Calculated properties

Q: What does r2SCAN with HSE06 band edges give for a nitrogen-on-oxygen substitution in ordered Zr0.5Ti0.5O2 (space group P2/c) (on the 4g position, fractional coordinates 0.26, 0.44, 0.99) (remark: further charges may be stable)?
A: The emission width at 300 K (electron capture at charge 0) is 0.67 eV.

Task: estimate the HSEsol result for 1:2 ordered perovskite barium magnesium niobium oxide.
Answer: static permittivity 35
Experimentally, it has a static permittivity of 32 (perovskite, ceramic, 2 mol% Mn added, at 9.9 GHz).